tetragonal FePt(001) deposited on cubic BeS(110) / r²SCAN+rVV10 with HSE06 band edges (remark: this method failed a lab check: a barrier's change between two metals on one substrate) / barrier height Φ_Bn 1.49 eV / barrier height Φ_Bp 2.59 eV